triclinic C24H32N2O4 (space group P-1) / r²SCAN+rVV10 / electron mass (at 8° from [111]) 15 m_e / electron mass (at 22° from a) 19 m_e / electron mass (at 24° from [01−1]) 47 m_e